Simulation summary

Formula & Space group & Case & Functional & Constant-volume heat capacity at 298 K (PBEsol, harmonic approximation) [J/(mol K)] \\
\hline
B2 HfOs & - & - & PBEsol, harmonic, at constant volume & 47.8 \\
Li2ICl & P-4m2, No. 115 & - & PBEsol, harmonic, at constant volume & 90.8 \\
TiNiB & Cmcm, No. 63 & - & PBEsol, harmonic, at constant volume & 57.6 \\
La4Si3 & I-43d, No. 220 & - & PBEsol, harmonic, at constant volume & 166.6 \\
ThSbAs & I4/mmm & - & PBEsol, harmonic, at constant volume & 72.6 \\
La2FeAlO6 & R-3, No. 148 & - & PBEsol, harmonic, at constant volume & 199 \\
Li2CuBSb2 & P-4m2, No. 115 & element: Sb & PBEsol, harmonic, at constant volume & 131.4 \\
UScB4 & P6/mmm & - & PBEsol, harmonic, at constant volume & 96.6 \\